Simulation summary

crystal & space group & system & functional & remark & result \\
\hline
amorphous AlN & - & arsenic on the aluminum site, mean across sites & DFT-HSE06 & this method missed its lab check in oxides; a learned potential made the glass & vertical transition level (+1 → 0) relative to the valence band maximum 2.37 eV; vertical CTL (+1 → 0) depth from the CBM 1.14 eV; vertical transition level (-1 → 0) relative to the valence band maximum 1.57 eV; vertical CTL (-1 → 0) depth from the CBM 1.94 eV \\
cesium rubidium europium antimonide CsRbEu2Sb2 & P4mm & - & r²SCAN+rVV10 & - & E_form -0.9 eV per atom \\
Ba2Ag3AuIn4 & P-4m2 & - & DFT-r2SCAN & - & reflectivity at 450 nm 53 %; reflectivity at 550 nm 67 %; reflectivity at 633 nm 71 %; reflectivity at 650 nm 71 % \\
C5H9NOS & P21/c & - & r²SCAN+rVV10 & - & N NQCC (absolute value) 3.51 MHz; frequency of the uppermost N NQR line 2.90 MHz; main component Vzz of the EFG tensor at S 20.8 ×10²¹ V/m²; η of the EFG at S 0.55; S NQCC (absolute value) 34.9 MHz; frequency of the uppermost S NQR line 18.3 MHz \\
gold scandium neptunium oxide AuSc2NpO8 & C2/m & - & DFT-r2SCAN & - & calculated VBM–CBM gap 0.8 eV \\
Ta3Nb6Rh intermetallic & P21/m & - & DFT-r2SCAN & - & plasma frequency 4.36 eV; square root of the mean-square Fermi velocity 3.83 ×10⁵ m/s; resistivity–mean free path product (ρλ) 10.7 ×10⁻¹⁶ Ω m²; lowest free-carrier plasma energy 4.14 eV; ωp,max 4.69 eV; resistivity scaling figure of merit ρλ for the best axis 9.63 ×10⁻¹⁶ Ω m² \\
lanthanum iron rhodium germanide LaFeRhGe2 & I-4m2 & (001) face, outermost layer a half layer of La, subsurface Ge & DFT-r2SCAN & - & WF 2.2 eV \\
ZrMo2(100) on an InPO4(011) substrate & - & - & r²SCAN+rVV10 & this method failed a lab check: work of separation & work of separation 2.87 J/m² \\
K3SbS4 & I-43m & - & r²SCAN + SOC & - & spin-orbit split-off energy 0.041 eV; hole-band spin splitting 0.00 meV; conduction-band spin splitting 0.00 meV \\
NbIr intermetallic & P21/m & - & DFT-PBEsol & - & E_form -0.5 eV per atom \\
scandium cobalt aluminum germanide Sc2CoAl4Ge2 & I4/mmm & -3.6% biaxial strain parallel to (100), zero out-of-plane strain & r²SCAN+SOC & - & electronic density of states near the Fermi level (within about 0.2 eV) 0.239 states/eV per atom \\
barium platinum gallium silicide BaPt2GaSi & P4/nmm & - & DFT-r2SCAN & - & main component Vzz of the EFG tensor at Ba 3.26 ×10²¹ V/m²; η of the EFG at Ba 0.00; Ba NQCC (absolute value) 18.6 MHz; frequency of the uppermost Ba NQR line 9.30 MHz; main component Vzz of the EFG tensor at Ga -1.48 ×10²¹ V/m²; η of the EFG at Ga 0.00 \\
rubidium calcium cadmium chloride Rb2CaCdCl6 & Fm-3m & - & r²SCAN+rVV10 & - & valence-band separation Ev1 − Ev2 0.00 eV \\
magnesium zinc chromium nitride MgZn2CrN4 & Pmn21 & - & DFT-r2SCAN & - & specific heat at constant volume at 298 K 0.547 kJ/(kg K) \\
a-Ti₀.₅₂Si₀.₃La₀.₁₈O₁.₉₁ & - & - & r²SCAN+rVV10 & a learned potential made the glass & density 3.954 g/cm^3; Young modulus 92.651 GPa; mean cationic coordination number ⟨CN⟩ 5.350; mean bond length ⟨d⟩ 2.017 angstrom; formation energy -3.292 eV per atom \\
GeSe & R-3m & temperature: 600 K & r²SCAN+rVV10 & - & median speed of the phonons responsible for heat conduction along the easiest heat-flow direction 1.7 km/s; median heat-carrier lifetime in the most thermally conductive direction 5.2 ps \\
SmAu4Al6 & I4/mmm & - & DFT-r2SCAN & - & mean atomic volume 19 A^3/atom \\
lanthanum iridium indium silicide La3IrIn3Si2 & P-62m & - & DFT-r2SCAN & - & main component Vzz of the EFG tensor at La -3.08 ×10²¹ V/m²; La NQCC (absolute value) 15.3 MHz; frequency of the uppermost La NQR line 3.13 MHz; main component Vzz of the EFG tensor at In -15.5 ×10²¹ V/m²; η of the EFG at In 0.26 \\
Ti9Mo3Al4 intermetallic & Pmm2 & - & DFT-r2SCAN & - & mean atomic volume 16 A^3/atom \\
YMnO2(BO3) & C2/m & - & r²SCAN+U & - & density 4.50 g/cm^3; E_hull (compound itself excluded from the hull) 36 meV per atom \\
sodium cerium titanium sulfide Na3Ce3TiS8 & R-3m & - & DFT-r2SCAN & - & magnetisation μ0M 0.093 T; spin polarization at EF 99 % \\
P-6m2 TaN(10-10) on Pm-3m SrTiO3(100) & - & - & r²SCAN+rVV10 & - & shortest nearest-neighbour distance across the interface 1.90 angstrom; interface dipole potential step ΔV 1.44 eV \\
Cs2Au2HfSe3S & P1 & constrained to the Cs2Ag2HfSe3S lattice & DFT-PBEsol & doubtful & mean electronic dielectric constant ε∞ 6.299; directionally averaged long-wavelength refractive index 2.510 \\
ZnAlBSe4 & I-4 & - & B1WC & - & mean atomic volume 21 A^3/atom \\
monolayer phosphorene on As(01-12) & - & - & r²SCAN+rVV10 with HSE06 band edges & this method failed a lab check: a barrier's change between two contacts, against spectra & electron Schottky barrier 0.60 eV; hole Schottky barrier 0.917 eV \\
zinc scandium oxide Zn2Sc2O5 & R3m & - & DFT-r2SCAN & - & E_above_hull 106 meV per atom; E_coh 5.57 eV per atom; density 4.55 g/cm^3 \\
Mg14ZrAl intermetallic & P-6m2 & - & DFT-r2SCAN & - & Zr 4d electron count per atom (filled states) 4.1; centre of gravity of the occupied Zr 4d states with respect to the Fermi energy -1.01 eV; Al 3p electron count per atom (filled states) 3.6; centre of gravity of the occupied Al 3p states with respect to the Fermi energy -2.54 eV \\
Zr2Pd2GaBi intermetallic & I-42d & temperature: 300 K & DFT-r2SCAN & - & lattice thermal conductivity κL in the a direction 7.3 W/(m·K); lattice thermal conductivity along [010] 7.3 W/(m·K); LTC along the c-axis 7.2 W/(m·K) \\
amorphous Si28.7Al2.7Ti2.4O66.2 & - & - & DFT-HSE06 & a learned potential made the glass & calculated Eg including tail states 4.823 eV \\
C12H12CoN4O4 & C2/c & - & r²SCAN+rVV10 & - & TMF 42 K; ΘCW -42 K; magnon energy bandwidth 7.2 meV; highest magnon speed 6.0 km/s \\
PdI2Br & Pmmn & - & r²SCAN+rVV10 & - & density of states at the Fermi energy including spin-orbit interaction 0.75 per eV per atom \\
yttrium rhodium silicide YRhSi & Pnma & - & DFT-r2SCAN & - & main component Vzz of the EFG tensor at Y 3.02 ×10²¹ V/m²; η of the EFG at Y 0.64; main component Vzz of the EFG tensor at Rh 4.85 ×10²¹ V/m²; η of the EFG at Rh 0.36; main component Vzz of the EFG tensor at Si 1.67 ×10²¹ V/m²; η of the EFG at Si 0.15 \\